La3Pt2AgIn3 (P-62m); r²SCAN; field gradient Vzz (In): -7.03 ×10²¹ V/m²; field gradient's asymmetry (In): 0.46; quadrupole coupling size (In): 131 MHz; highest NQR line (In): 21.5 MHz
trigonal HgAu2ZnGa (P3m1, #156); GGA-PBEsol; volume: 19.0 Å³/atom
K0.5Ag0.5NbO3/La0.5Bi0.5GaO3 heterojunction (substrate: La0.5Bi0.5GaO3(001)); a dielectric-dependent hybrid with spin–orbit coupling (remark: this method failed a lab check: barrier for electrons); electron barrier from the first layer into the second: 1.678 eV
orthorhombic Sr2Pt3AgGe4 (C222, #21), germanium-site silicon (site 3 of 3), 1-in-12 replacement; HSE06; density of states within about 0.4 eV of the Fermi level: 0.354 states/eV per atom
Pt2Cu2Au3 (P-1); r²SCAN; field gradient Vzz (Cu): 1.05 ×10²¹ V/m²; field gradient's asymmetry (Cu): 0.97; quadrupole coupling size (Cu): 5.60 MHz; highest NQR line (Cu): 3.21 MHz
NaCa3OsO6 (R-3c); r²SCAN; field gradient Vzz (Na): -1.43 ×10²¹ V/m²; field gradient's asymmetry (Na): 0.00; quadrupole coupling size (Na): 3.61 MHz; highest NQR line (Na): 1.80 MHz; field gradient Vzz (Ca): -2.22 ×10²¹ V/m²; field gradient's asymmetry (Ca): 0.58
tetragonal PbAgTeF (P4/nmm, #129); SevenNet-l3i5 (machine-learned potential) (remark: without LO-TO splitting); highest zone-center phonon frequency: 195 cm-1
tetragonal Nb7O17 (P-4m2, #115); r²SCAN; net magnetic moment: 0.00 μB/atom
tetragonal In2SbP (I-42d, #122); HSE06; theoretical least direct gap: 0.76 eV; theoretical band gap with spin-orbit coupling: 0.64 eV; theoretical least direct gap with spin-orbit coupling: 0.64 eV
orthorhombic Na2CdCl4 (Pbam, #55), p-type carriers; r2SCAN with spin–orbit coupling; Seebeck coefficient at 600 K (doping 1e+18 per cm³): 815 μV/K; Seebeck coefficient at 600 K (doping 1e+19 per cm³): 617 μV/K; Seebeck coefficient at 600 K (doping 1e+20 per cm³): 419 μV/K; Seebeck coefficient at 600 K (doping 1e+21 per cm³): 222 μV/K
ω-Zr (P6/mmm); r²SCAN (remark: without LO-TO splitting); highest zone-center phonon frequency: 157 cm-1
hexagonal Hf3Zr3CoGa2 (P-62m, #189); r²SCAN; nearest neighbours (Hf–Co): 2.54 Å; nearest neighbours (Zr–Ga): 2.90 Å
bcc W(110) with a Fe(110) overlayer, fit 3; r2SCAN+rVV10; work of separation: 5.63 J/m²; shortest distance across: 2.56 Å; contact potential: 0.0913 eV
tetragonal MgZrCoRh (P-42m, #111), lattice parameters set to MgZrRuRh values; r²SCAN; bulk modulus: 120 GPa
CaGa2O4 (Pna21), interstitial Ga; HSE06 (remark: further charges may be stable); transition level above valence band (+3/+1): 3.41 eV; transition level below conduction band (+3/+1): 1.46 eV; transition level above valence band (+1/0): 4.83 eV; transition level below conduction band (+1/0): 0.04 eV
orthorhombic NaCuPuTe3 (Cmcm, #63); r2SCAN+rVV10; volume: 28.9 Å³/atom